DFT results

Task: estimate the HSE06 result for the (112̄0) facet of LiNbO3-type LiUO₃ (8.1 Å slab).
Answer: surface ionization energy 5.7 eV

Q: What does r2SCAN+U give for the (100) facet of double perovskite Ba₂NiMoO₆ (NiMoO₄ termination above O, from the bulk band edges)?
A: The surface ionization energy is 6.9 eV.

Task: estimate the r2SCAN result for the (010) facet of clinopyroxene ZnSiO₃ (Zn (out of ZnO₂) termination above 2 O (out of ZnO₂) and Zn, from the bulk band edges).
Answer: surface ionization energy 7.5 eV

Q: What does r2SCAN give for the (10-11) surface of Ba2LaFe3O9 in P-3m1 (ending in half a plane of FeO2 over O, from the bulk band edges)?
A: The surface ionization energy is 4.5 eV.

Q: What does r2SCAN give for the (101̄1) facet of ZnBe₂N₂ in R3̄m?
A: The surface ionization energy is 4.5 eV.

Task: estimate the r2SCAN result for the (010) surface of Mg3ZnO4 in Cm (ending in Mg3ZnO4 over Mg3ZnO4, from the bulk band edges).
Answer: surface ionization energy 5.9 eV

Q: What does HSE06 give for the (100) facet of In₂Ga₂S₅Se in C2 (4.6 Å slab)?
A: The surface ionization energy is 6.6 eV.

Q: What does PBEsol give for the (101) facet of CuSO₄ in P4̄2c (3.9 Å slab)?
A: The surface ionization energy is 7.1 eV.

Q: What does r2SCAN give for the (011) facet of MgNb₂O₄ in Pbcm (Nb termination above 2 O, from the bulk band edges)?
A: The surface ionization energy is 3.3 eV.

Task: estimate the r2SCAN result for the (010) surface of TaSbO4 in Pnna (ending in half a plane of Sb over O, from the bulk band edges).
Answer: surface ionization energy 5.5 eV

Q: What does HSE06 give for the (010) facet of C₇H₈CuIN₂O in P1̄ (H (out of CH) termination above 2 H, C, H, CO, C, CNH₂, C, C (out of CH) and CH, from the bulk band edges)?
A: The surface ionization energy is 4.6 eV.

Q: What does HSE06 give for the (100) facet of Sr₂PdIrO₆ in C2/m (Sr termination above O, from the bulk band edges)?
A: The surface ionization energy is 3.6 eV.

Task: estimate the HSE06 result for the (001) surface of TiO(SO4) in Pnma (ending in O over Ti, from the bulk band edges).
Answer: surface ionization energy 7.8 eV

Q: What does HSE06 give for the (010) facet of BaSi₂O₂N₂ in Pbcn (N termination above Si, from the bulk band edges)?
A: The surface ionization energy is 5.5 eV.

Task: estimate the HSE06 result for the (113) surface of SbAsSe3 in P21/m (ending in Se over SbAsSe, Se and Se, from the bulk band edges).
Answer: surface ionization energy 5.3 eV

Task: estimate the r2SCAN+rVV10 result for the (152) surface of CdZn4Te4Se in Imm2 (ending in Zn4Te4 over CdSe, from the bulk band edges).
Answer: surface ionization energy 5.4 eV

Q: What does r2SCAN give for the (001) surface of Lu2TiO5 in Pnma (ending in O over Lu, from the bulk band edges)?
A: The surface ionization energy is 6.2 eV.

Task: estimate the r2SCAN result for the (001) facet of AgSc(SO₄)₂ in C2/m (half a layer of Ag termination above O, from the bulk band edges).
Answer: surface ionization energy 6.2 eV

Q: What does HSE06 give for the (010) surface of K3DyAs2S8 in C2/c (ending in half a plane of K over KS2, from the bulk band edges) (remark: 4f levels left out)?
A: The surface ionization energy is 5.2 eV.

Q: What does TPSS give for the (010) surface of RbK2Cl3 in Immm (6.4 Å film)?
A: The surface ionization energy is 6.1 eV.

Task: estimate the r2SCAN+U result for the (010) facet of triclinic NiV₂O₆.
Answer: surface ionization energy 7.8 eV

Q: What does r2SCAN+rVV10 give for the (100) surface of sulvanite Cu3VS4 in P-43m?
A: The surface ionization energy is 4.6 eV.

Task: estimate the LDA result for the (100) facet of PbB₂Se₄ in I422 (14.8 Å slab).
Answer: surface ionization energy 5.7 eV

Q: What does r2SCAN+rVV10 give for the (101̄) facet of PoSe₃ in P2₁/m?
A: The surface ionization energy is 5.0 eV.